First-principles data

With SevenNet-l3i5 (machine-learned potential), we obtain for SrCaGe (space group Pnma, No. 62) a unit cell volume of 371.7 Å³, a number of formula units Z of 4 and a volume per atom of 30.98 Å³.
Calculations on BaB2ZrS3O3 (space group P1) with r²SCAN yield a unit cell volume of 178.5 Å³, a number of formula units Z of 1 and a volume per atom of 17.85 Å³.
With PBEsol, we obtain for Nb₂Ti₆Si₇Ge (space group Pmmm, No. 47) a unit cell volume (16 atoms) of 234.9 Å³.
With revTPSS, we obtain for rhombohedral UCdO₄ a unit cell volume (hexagonal axes, Z = 3) of 228.1 Å³.